Simulation summary

Task: estimate the PET-OMat, quasi-harmonic to first order, at constant pressure (on a structure that the potential relaxed and DFT didn't) result for DyTaN2 (space group P63/mmc).
Answer: C_p at room temperature (MLIP) 78.8 J/(mol K)

Task: estimate the PBEsol, harmonic result for YPd2Ge2 (space group I4/mmm) (element: Ge).
Answer: ratio of upper to lower edge frequency of the lowest phonon band gap (PBEsol, 1 if no gap) 1.08, PBEsol zero-point energy 26.7 meV per atom, vibrational contribution to the entropy at T = 298 K from DFT-PBEsol 187.5 J/(mol K), Ge-projected mean phonon frequency from PBEsol 179 cm^-1, average force constant of the Ge atoms from DFT-PBEsol 157 N/m and PBEsol rms displacement of Ge along one axis at 0 K 0.0414 angstrom

Q: What does PET-OMAD-S (machine-learned potential) give for LiBaAs (space group P63/mmc)?
A: The lowest optical-branch frequency at the BZ center (negative for an imaginary mode) is 61.91 cm^-1, the mean coefficient of linear thermal expansion at room temperature is 15.74 ×10⁻⁶ K⁻¹, the α_⊥c(300 K) is 19.87 ×10⁻⁶ K⁻¹, the c-axis coefficient of thermal expansion (CTE) at room temperature is 7.485 ×10⁻⁶ K⁻¹, the Grüneisen coefficient at a temperature of 300 K is 1.141 and the C_p(300 K) is 70.92 J/(mol K).

Q: What does PBEsol, quasi-harmonic to first order, at constant pressure, with the electrons' part, if any give for Mo6Be2C7 (space group R-3m)?
A: The constant-pressure heat capacity at room temperature calculated with PBEsol is 243 J/(mol K).